DFT results

formula	functional	result
Ru2Si(100) (Pnma) on alumina(0001) (R-3c)	r²SCAN+rVV10	shortest nearest-neighbour distance across the interface 1.84 Å; interfacial dipole 1.06 eV
ZrNi3(10-11) (P6_3/mmc) on silica(100) (P4_12_12)	r²SCAN+rVV10	shortest nearest-neighbour distance across the interface 1.99 Å
InGaAs2(001) (P-4m2) [zincblende (100)] on indium arsenide (100) (F-43m), coincidence cell 4	r²SCAN+rVV10	smallest atom-to-atom distance between the two slabs 2.63 Å
titanium aluminum carbide 312 (0001) (P6_3/mmc) on molybdenum disulfide (0001) (P6_3/mmc)	r²SCAN+rVV10	shortest nearest-neighbour distance across the interface 2.49 Å; interfacial dipole -0.191 eV
P63/mmc Tm(0001) on P63mc GaN(0001)A, fit 3	r²SCAN+rVV10	shortest nearest-neighbour distance across the interface 2.10 Å; interfacial dipole -2.33 eV
erbium(0001) (P6_3/mmc) on Bi2Te2Se(0001) (R-3m)	r²SCAN+rVV10	shortest nearest-neighbour distance across the interface 2.92 Å; interfacial dipole -1.49 eV
zirconium disilicide (010) (Cmcm) on strontium sulfide (100) (Fm-3m)	r²SCAN+rVV10	shortest nearest-neighbour distance across the interface 2.83 Å
boron(10-11) (R-3m) on aluminum phosphate (0001) (P3_121)	r²SCAN+rVV10	shortest nearest-neighbour distance across the interface 1.48 Å
P63/mmc Co(0001) on R-3 MnTiO3(0001)	r²SCAN+rVV10	shortest nearest-neighbour distance across the interface 2.61 Å; interfacial dipole 1.10 eV
zirconium trialuminide (001) (I4/mmm) on cadmium sulfide (110) (F-43m)	r²SCAN+rVV10	shortest nearest-neighbour distance across the interface 2.55 Å; interfacial dipole -0.300 eV
LaCd(100) (Pm-3m) on calcium metaantimonate (10-11) (P-31m)	r²SCAN+rVV10	shortest nearest-neighbour distance across the interface 2.18 Å; interfacial dipole -1.52 eV
MgAu(110) (Pm-3m) on sodium tetrafluoroaluminate (010) (Cmcm)	r²SCAN+rVV10	shortest nearest-neighbour distance across the interface 2.35 Å; interfacial dipole 1.79 eV
Fm-3m TiN(100) on P-421m BaSe3(100)	r²SCAN+rVV10	shortest nearest-neighbour distance across the interface 2.57 Å; interfacial dipole -1.38 eV
P3121 BeF2(10-10) on P42/mnm MgF2(100)	r²SCAN+rVV10	shortest nearest-neighbour distance across the interface 1.59 Å
Fm-3m Pd(100) on Pm-3m BaSnO3(100)	r²SCAN+rVV10	shortest nearest-neighbour distance across the interface 2.16 Å; interfacial dipole 0.500 eV
Im-3m K(110) on P21/m HfSe3(001)	r²SCAN+rVV10	shortest nearest-neighbour distance across the interface 3.16 Å; interfacial dipole -2.61 eV
MgRh2O4(100) (Fd-3m) on Cu2ZnGeTe4(001) (I-4)	r²SCAN+rVV10	shortest nearest-neighbour distance across the interface 1.79 Å
indium(110) (I4/mmm) on calcium tungstate (001) (I4_1/a), coincidence cell 2	r²SCAN+rVV10	shortest nearest-neighbour distance across the interface 2.70 Å; interfacial dipole 0.204 eV
tungsten monoboride (001) (I4_1/amd) on bismuth telluride (0001) (R-3m)	r²SCAN+rVV10	shortest nearest-neighbour distance across the interface 2.60 Å
CuMnAs(100) (P4/nmm) on CuPN2(110) (I-42d)	r²SCAN+rVV10	shortest nearest-neighbour distance across the interface 1.95 Å; interfacial dipole -1.11 eV
Nb3Au(100) (Pm-3n) on calcium titanate (010) (Pnma)	r²SCAN+rVV10	shortest nearest-neighbour distance across the interface 2.15 Å; interfacial dipole 0.0306 eV
P63/mmc Co(0001) on R-3m CsICl2(12-32)	r²SCAN+rVV10	shortest nearest-neighbour distance across the interface 2.36 Å; interfacial dipole 1.01 eV
rhodium(100) (Fm-3m) on zinc oxide (11-20) (P6_3mc)	r²SCAN+rVV10	shortest nearest-neighbour distance across the interface 2.13 Å; interfacial dipole 0.38 eV
copper(I) chloride (100) (F-43m) on strontium bismuth tantalate (100) (Cmc2_1)	r²SCAN+rVV10	shortest nearest-neighbour distance across the interface 1.95 Å; interfacial dipole 0.47 eV
Ni3Sn4(100) (C2/m) on yttrium oxyfluoride (0001) (R-3m)	r²SCAN+rVV10	shortest nearest-neighbour distance across the interface 2.02 Å; interfacial dipole 0.77 eV
bismuth(01-12) (R-3m) on gadolinium niobate (110) (C2/c)	r²SCAN+rVV10	shortest nearest-neighbour distance across the interface 2.64 Å; interfacial dipole 0.63 eV
nickel monosilicide (111) (Pnma) on Al5C3N(0001) (P6_3/mmc)	r²SCAN+rVV10	shortest nearest-neighbour distance across the interface 2.01 Å; interfacial dipole 1.20 eV
Pm-3m SrHg(110) on F-43m CdS(110)	r²SCAN+rVV10	shortest nearest-neighbour distance across the interface 2.95 Å; interfacial dipole -2.08 eV
P-4m2 AlInAs2(001) [zincblende (100)] on I-42d CdGeAs2(100), fit 4	r²SCAN+rVV10	smallest atom-to-atom distance between the two slabs 2.39 Å
platinum(111) (Fm-3m) on molybdenum disulfide (0001) (P6_3/mmc)	r²SCAN+rVV10	shortest nearest-neighbour distance across the interface 2.44 Å; interfacial dipole 0.761 eV
LaZn(100) (Pm-3m) on copper gallium oxide (01-12) (R-3m)	r²SCAN+rVV10	shortest nearest-neighbour distance across the interface 2.12 Å; interfacial dipole -1.15 eV
discandium carbide (01-11) (P-3m1) on silver indium telluride (001) (I-42d)	r²SCAN+rVV10	shortest nearest-neighbour distance across the interface 2.28 Å; interfacial dipole -1.83 eV